[r2SCAN] TaO(PO4) (P4/n): isochoric heat capacity CV at T = 50 K = 16.1 J/(mol K), isochoric heat capacity CV at T = 100 K = 44.8 J/(mol K), isochoric heat capacity CV at T = 200 K = 88.2 J/(mol K), isochoric heat capacity CV at T = 298 K = 114.1 J/(mol K), isochoric heat capacity CV at T = 600 K = 150.5 J/(mol K), isochoric heat capacity CV at T = 1000 K = 164.5 J/(mol K)